Simulation summary

A15 Ti3Ir by MS2 => magnetic moment per atom 0.06 μ_B/atom
CoPd4In5 (space group P4/mmm) by r2SCAN => magnetic moment per atom 0.11 μ_B/atom
Cu2InRuO6 (space group P-1) by r2SCAN => magnetic moment per atom 0.10 μ_B/atom
RbClO4 (space group P-3m1) by r²SCAN+rVV10 => magnetic moment per atom 0.00 μ_B/atom
BaMg2(PO4)2 (space group P-3) by r²SCAN0 => magnetic moment per atom 0.00 μ_B/atom
Hf5Sb4 (space group P63/mcm) by r2SCAN => magnetic moment per atom 0.00 μ_B/atom
PbPuCl6 (space group R-3) by r²SCAN+U => magnetic moment per atom 0.50 μ_B/atom
MgFeF6 (space group R-3), +2.4% biaxial strain in the (0001) plane by PBEsol+SOC => magnetic moment per atom 0.50 μ_B/atom